DFT results

When Hf2Zn2In (P4/mbm) is calculated with r2SCAN, the nearest neighbours (Zn–Zn) is 2.42 Å, the nearest neighbours (Zn–In) is 2.64 Å and the nearest neighbours (Hf–Zn) is 2.84 Å.
We ran r2SCAN+rVV10 on a CsAuCl<sub>3</sub>(001) (I4/mmm)/Ca<sub>4</sub>Sb<sub>2</sub>O(001) (I4/mmm) junction and found that its work of separation is 0.215 J/m², its shortest distance across is 2.82 Å and its interface dipole is -0.0132 eV.
When Ca<sub>2</sub>Zn<sub>3</sub> (Immm, orthorhombic) is calculated with r2SCAN, the daylight through a 10 nm film is 36 %, the width of hyperbolic range is 0.00 eV and the mean interband ε2 from 800 to 2500 nm is 33.
When Ba<sub>4</sub>SnTe<sub>5</sub> (I4, tetragonal) is calculated with r2SCAN+rVV10 and r2SCAN (remark: signs depend on the cell's orientation), the piezoelectric stress coefficient (e14) is 0.08 C/m², the piezoelectric stress coefficient (e15) is -0.13 C/m², the piezoelectric stress coefficient (e31) is -0.08 C/m² and the piezoelectric stress coefficient (e33) is -0.15 C/m².
We ran r2SCAN+rVV10 shifted to the HSE06 gap on C<sub>12</sub>H<sub>11</sub>N<sub>3</sub>OS (P-1, triclinic) and found that its refractive index at long wavelengths is 1.95, its electronic permittivity is 3.81, its refractive index at 589 nm is 2.11, its birefringence at long wavelengths is 0.640, its birefringence at 589 nm is 0.902 and its onset of direct absorption at 1 per μm is 2.97 eV.
When FeZrF<sub>6</sub> (P-1, triclinic) is calculated with r2SCAN+U and HSE06, the electronic permittivity is 2.14, the ionic permittivity is 4.20, the refractive index is 1.46, the birefringence is 0.016, the reflectance below the gap is 0.035 and the electronic polarisability is 8.14 Å³ per formula unit.
We ran r2SCAN on Mg<sub>5</sub>In<sub>4</sub> (I4/mmm, tetragonal) and found that its colour CIELAB (L*) is 95, its colour CIELAB (a*) is -1, its colour CIELAB (b*) is 0.00 and its colour CIELAB (C*) is 1.
We ran r2SCAN on La<sub>2</sub>RhSi (P2<sub>1</sub>/m, monoclinic) and found that its elastic constant (C46) is 1.8 GPa.
We ran r2SCAN+rVV10 on AgCrP2Se6 (C2) (at 300 K) and found that its cubic forces at classical thermal displacements percent of harmonic is 18, its four phonon percent of heat carrying phonons scattering is 24 and its tunnelling percent of conductivity is 16.
When TcPt<sub>3</sub> (I4/mmm, tetragonal) is calculated with r2SCAN, the states at Fermi level with spin-orbit coupling is 0.66 per eV per atom.
When HfZr<sub>3</sub> (Imm2, orthorhombic) is calculated with r2SCAN, the absorption of a small sphere in water (400 to 700 nm) is 11 μm²/μm³ and the absorption of a small sphere in water (700 to 1350 nm) is 3.8 μm²/μm³.
We ran r2SCAN on Ba<sub>6</sub>Sr<sub>5</sub>Ca (Immm, orthorhombic) and found that its site moments (Ca) is 0.03 μB.
We ran PET-OMat-S (machine-learned potential) on Pb<sub>2</sub>CaNSb (P4/mmm, tetragonal) and found that its lowest optical phonon at the zone centre (negative if imaginary) is -209.0 cm⁻¹.
When valence-band holes in NiN<sub>2</sub>Se<sub>2</sub> (C2/m, monoclinic) is calculated with r2SCAN + SOC (remark: The undoped crystal's own electrons and holes change the coefficient by 10 μV/K or more up to 10²⁰ per cm³ at 300 K, up to 10²⁰ at 600 K and up to 10²⁰ at 900 K, and the second set's often at heavier doping and lower temperature too. Those values, of which some even have their sign reversed, hang on the gap, and on giving electrons and holes the same relaxation time. r2SCAN usually makes a gap too narrow. HSE06 gives these bands a gap of 0.30 eV), the Seebeck coefficient at 600 K (doping 1e+18 per cm³) is -75 μV/K, the Seebeck coefficient at 600 K (doping 1e+19 per cm³) is -68 μV/K, the Seebeck coefficient at 600 K (doping 1e+20 per cm³) is -8 μV/K and the Seebeck coefficient at 600 K (doping 1e+21 per cm³) is 45 μV/K.
When the Mössbauer hyperfine parameters of 151Eu in EuOsRhSi<sub>2</sub> (I-4m2, tetragonal) is calculated with r2SCAN, the isomer shift against EuF3 (Eu) is -6.4 mm/s, the quadrupole coupling (Eu) is -19.08 mm/s, the field gradient Vzz (Eu) is -15.2 ×10²¹ V/m² and the field gradient's asymmetry (Eu) is 0.00.
We ran r2SCAN+rVV10 with HSE06 band edges on a BaCu<sub>2</sub>O<sub>2</sub>(101) (I4<sub>1</sub>/amd)/BN(0001) (P6<sub>3</sub>/mmc) stack and found that its valence offset (film less substrate) is 3.12 eV and its conduction offset (film less substrate) is 0.188 eV.
We ran r2SCAN on TiMn<sub>3</sub> (Cm, monoclinic) and found that its states at the Fermi level is 0.60 per eV per atom.
We ran r2SCAN on Mn<sub>6</sub>Ga<sub>2</sub>CN (Fm-3m, cubic) and found that its interband ε2 (0.5 eV) is 40, its interband ε2 (0.75 eV) is 35, its interband ε2 (1 eV) is 29, its interband ε2 (1.25 eV) is 27, its interband ε2 (1.5 eV) is 23 and its interband ε2 (2 eV) is 22.
When Cd2Sn2SSe2Te (Pmm2) (on the lattice of Sn2Pb2SSe2Te) is calculated with r2SCAN, the lowest optical phonon at the zone centre (negative if imaginary) is -83.42 cm⁻¹.
We ran HSE06 on a B interstitial in ZrO<sub>2</sub> glass (site-to-site average) (remark: this method missed its lab check; a learned potential made the glass) and found that its vertical level above valence band (charge +1 to +2) is 2.03 eV and its vertical level below conduction band (charge +1 to +2) is 3.14 eV.
When Pd<sub>2</sub>In<sub>2</sub>Sn (Pmmn, orthorhombic) is calculated with r2SCAN, the elastic constant (C11) is 143 GPa, the elastic constant (C12) is 73.4 GPa, the elastic constant (C13) is 82.0 GPa, the elastic constant (C22) is 147 GPa, the elastic constant (C23) is 79.5 GPa and the elastic constant (C33) is 139 GPa.
We ran HSE06 on Rb<sub>2</sub>SiTe<sub>3</sub>O<sub>12</sub> (R-3m, rhombohedral) and found that its calculated least direct gap is 2.91 eV, its calculated band gap with spin-orbit coupling is 2.76 eV and its calculated least direct gap with spin-orbit coupling is 2.92 eV.
When ScHfC2 (R-3m) is calculated with PBEsol, the bulk modulus is 200 GPa.
When Na<sub>2</sub>HfSnSe<sub>4</sub> (P2/m, monoclinic) is calculated with r2SCAN+rVV10, the plasma frequency is 0.33 eV, the rms Fermi velocity is 1.98 ×10⁵ m/s, the resistivity times mean free path is 977 ×10⁻¹⁶ Ω m², the lowest plasma frequency is 0.15 eV, the highest plasma frequency is 0.40 eV and the resistivity times mean free path along best axis is 645 ×10⁻¹⁶ Ω m².
We ran r2SCAN+U on CuMg<sub>2</sub>O<sub>3</sub> (Immm, orthorhombic) and found that its energy above hull is 66 meV/atom and its density is 4.74 g/cm³.
When the (01-12) surface of MgSn(BO3)2 (R-3) (ending in half a plane of B2O2 over 2 O, from the bulk band edges) is calculated with HSE06, the surface electron affinity is 3.63 eV.
We ran r2SCAN on silver orthotellurate (Ag<sub>6</sub>TeO<sub>6</sub>) (R-3, rhombohedral) (remark: doubtful) and found that its formation energy is -0.48 eV/atom.
We ran r2SCAN on V<sub>5</sub>NiRh<sub>6</sub> (Immm, orthorhombic) and found that its elastic constant (C44) is 138 GPa, its elastic constant (C55) is 172 GPa and its elastic constant (C66) is 139 GPa.
We ran PBEsol on Heusler VFe<sub>2</sub>Al (remark: without LO-TO splitting) and found that its highest zone-center phonon is 391 cm-1.
When BaAu<sub>3</sub>Si (R3m, rhombohedral) is calculated with r2SCAN, the mean Bader charge (Ba) is 1.40 e, the mean Bader charge (Au) is -0.78 e and the mean Bader charge (Si) is 0.95 e.
We ran r2SCAN on scheelite gadolinium tantalate and found that its log moment slope with log volume is 0.02 and its hydrostatic bulk modulus is 134 GPa.
We ran r2SCAN+rVV10 on K2SnSbH (P21/m) and found that its mean Bader charge (K) is 0.77 e, its mean Bader charge (Sn) is 0.05 e, its mean Bader charge (Sb) is -1.07 e and its mean Bader charge (H) is -0.52 e.